Crystal  Space group  Theory  Result
Sc6PdP2Se3  C2/m  r²SCAN  elastic constant C44 72.9 GPa; elastic constant C55 41.4 GPa; elastic constant C66 39.1 GPa; elastic constant C15 14.8 GPa; elastic constant C25 -7.5 GPa; elastic constant C35 -9.7 GPa
Ge(TeO3)2  P2_1/c, monoclinic  r²SCAN  elastic constant C44 40.5 GPa; elastic constant C55 35.4 GPa; elastic constant C66 22.8 GPa; elastic constant C15 7.5 GPa; elastic constant C25 2.6 GPa; elastic constant C35 7.8 GPa
Rb3VO(CO3)(O2)2  Cm, monoclinic  r²SCAN  elastic constant C44 16.0 GPa; elastic constant C55 14.6 GPa; elastic constant C66 6.7 GPa; elastic constant C15 1.3 GPa; elastic constant C25 0.3 GPa; elastic constant C35 0.0 GPa
Li3CeSb2  P-3m1, trigonal  r²SCAN  elastic constant C11 94.1 GPa; elastic constant C12 16.8 GPa; elastic constant C13 19.6 GPa; elastic constant C33 88.6 GPa; elastic constant C44 33.3 GPa; elastic constant C14 -16.5 GPa
C26H26Cd2N4O10  P-1, triclinic  r2SCAN+rVV10  elastic constant C45 3.1 GPa; elastic constant C46 0.2 GPa; elastic constant C56 -2.1 GPa
Ti3CS  Cmcm  r²SCAN  elastic constant C44 78.5 GPa; elastic constant C55 127 GPa; elastic constant C66 140 GPa
Eu2MgIrO6  P21/c  r²SCAN  elastic constant C46 4.5 GPa
Nd5As4O12Cl3  P2/c, monoclinic  r²SCAN  elastic constant C44 38.5 GPa; elastic constant C55 32.7 GPa; elastic constant C66 47.4 GPa; elastic constant C15 -18.6 GPa; elastic constant C25 -8.8 GPa; elastic constant C35 -17.5 GPa
Au2InGaO6  C2/c, monoclinic  r²SCAN  elastic constant C46 34.3 GPa
AcN2  C2/c, monoclinic  r²SCAN  elastic constant C11 193 GPa; elastic constant C12 66.0 GPa; elastic constant C13 71.4 GPa; elastic constant C22 145 GPa; elastic constant C23 84.6 GPa; elastic constant C33 142 GPa
IrP3O9  Cc, monoclinic  r²SCAN  elastic constant C11 122 GPa; elastic constant C12 58.8 GPa; elastic constant C13 39.1 GPa; elastic constant C22 149 GPa; elastic constant C23 59.9 GPa; elastic constant C33 90.5 GPa
Mg2NiSn2  C2/m, monoclinic  r²SCAN  elastic constant C44 3.2 GPa; elastic constant C55 37.6 GPa; elastic constant C66 20.6 GPa; elastic constant C15 -0.7 GPa; elastic constant C25 3.6 GPa; elastic constant C35 -11.9 GPa